Calculated properties

According to DFT (PBEsol), Pb2Fe2OS2F2 (I4/mmm) has a density of electronic states g(E) within roughly 0.2 eV on either side of the Fermi level of 0.477 states/eV per atom, a spin polarization ratio near the Fermi energy of -34.70 %, a Hill shear modulus of 36.20 GPa, a Young's modulus (Voigt–Reuss–Hill average) of 93.92 GPa, an elastic stiffness c11 of 145.9 GPa and an elastic stiffness c12 of 62.52 GPa.

At the r2SCAN meta-GGA level, Zr5TaRu6 (Immm) shows a R(450 nm) of 50 %, a R(550 nm) of 50 %, a R(633 nm) of 53 % and a R(650 nm) of 53 %.